DFT results

compound; space group; theory; permittivity at 633 nm (ε1); permittivity at 633 nm (ε2)
TaW3; Immm; r2SCAN; -2.4; 24
CaCu4Au8; I4/mmm; r2SCAN; -12; 9.5